theta-Al2O3, O-site N (N_O) (site 2 of 3), N doping level: 8.33%; HSE06@PBE (remark: doubtful); calculated largest gap near E_F: 3.450 eV; vs experimental value: undoped Al2O3 (θ, C2/m): band gap 7.4 eV